Al4NP3 (#115), lattice fixed to that of Ga4NP3 | HSE06 | theoretical E_gap: 1.79 eV
YTi2S4I (#123), (101) face, 12.4 Å slab | LDA | theoretical E_gap: 0.00 eV
BaPtSbO6 (#149) | HSE06 | theoretical E_gap: 1.09 eV
CrIr3 (#221), +0.75% shear, axes [110] and [001] | HSE06 | theoretical E_gap: 0.00 eV
HfNiAl3 (Pnma) | r²SCAN | theoretical E_gap: 0.00 eV
CuNb2S5O (#1), uniaxial [010] strain of +3% | r2SCAN-L | theoretical E_gap: 0.00 eV
CaLa2HfO6 (P21/c) | HSE06 | theoretical E_gap: 6.37 eV
gamma-LiFeO2 (I41/amd) | r2SCAN+U | theoretical E_gap: 2.51 eV